Computed values

According to vdW-DF-C09, Ge3 N8 Si1 Sn2 [Pm] has a cell volume V of 189.8 Å³ and a number of formula units Z of 1.

According to rigid-ion Morse (force field), Mg3ZnO4 [Pmmm] has a unit cell volume (8 atoms) of 75.27 Å³ and a volume per atom of 9.408 Å³.

At the DFT-r2SCAN level, Co4 Ga2 W1 Zr1 [R-3m] shows a cell volume V (hexagonal axes, 24 atoms) of 315.6 Å³.

According to PET-MAD-S 1.6 (machine-learned potential), CaWSe4 [I41/a] has a cell volume V (24 atoms) of 659.2 Å³.

According to DFT (LDA), I5 Li3 Tl2 [C2/m] (remark: doubtful: this method may have relaxed the cell to another structure than the given one) has a unit cell volume (20 atoms) of 607.8 Å³.

At the PET-MAD-S 1.6 (machine-learned potential) level, Ge1 Pb3 Te12 [I4/mmm] shows a unit cell volume of 1050 Å³ and a number of formula units Z of 2.

According to DFT-r2SCAN, Au1 Ga3 Hf3 [C2/m] has a volume of the unit cell of 512.1 Å³ and a number of formula units Z of 4.

According to DFT-PBEsol, Ga5 Ni1 Sc1 [P4/mmm] has a unit cell volume (Z = 1) of 110.2 Å³.